Computed values

CuHgSBr (Pbam) by r²SCAN shifted to the HSE06 gap → static refractive index n(0) 2.49, high-frequency dielectric constant ε∞ 6.18, index of refraction at 589 nm 2.76, double refraction at long wavelengths 0.302, optical anisotropy Δn (589 nm) 0.508, direct absorption onset at α = 1 μm⁻¹ 1.85 eV
V4Ni (C2/m) by PET-OMat-S (machine-learned potential) → mean atomic volume 12.8 Å³/atom
Sr-åkermanite (Sr2MgSi2O7) (P-421m), neutral vacant Sr site, at the Sr-rich extreme by r2SCAN → energy of formation 11.15 eV
wurtzite MgSe, conduction electrons by PBEsol on HSE06 bands → ħω_max 43 meV